DFT results

| crystal | symmetry | case | method | 50% thermal conductivity accumulation frequency at 100 nm grain size [cm⁻¹] | 90% thermal conductivity accumulation frequency at 100 nm grain size [cm⁻¹] |
|---|---|---|---|---|---|
| HgP2 | Pna21 | at 600 K | DFT-r2SCAN | 32 | 163 |